crystal  space group  case  functional  result
orthorhombic Y2AgGa3 intermetallic  Fmmm  -  r2SCAN  bare plasma frequency ω_pl 3.84 eV; root-mean-square Fermi velocity 5.05 ×10⁵ m/s; ρ_0 × λ 18.0 ×10⁻¹⁶ Ω m²; minimum plasma frequency 3.60 eV; maximum plasma frequency 4.19 eV; product of resistivity and electron mean free path along the most favourable axis 14.7 ×10⁻¹⁶ Ω m²
monoclinic Pd1 S3 Si1  C2/m  evaluated at temperature T = 300 K  r2SCAN+rVV10  phonon frequency below which 50% of the heat is carried for a grain size of 100 nm 93 1/cm; phonon frequency below which 90% of the heat is carried for a grain size of 100 nm 196 1/cm
RbPb  I41/acd  -  HSE06  theoretical E_g 0.82 eV
monoclinic Mn1 O6 Si2 Zn1  C2/c  -  r2SCAN+U  bulk modulus K 98 GPa